{"compound": "monoclinic Cd₃ZnTe₂Se₂", "space_group": "C2, monoclinic", "method": "optB88-vdW", "remark": "doubtful: it includes the strain energy of another functional's geometry", "energy of mixing ΔE_mix (reference states: Cd₃ZnTe₄ and Cd₃ZnSe₄, both in space group I4̄2m) [meV/atom]": 7.277}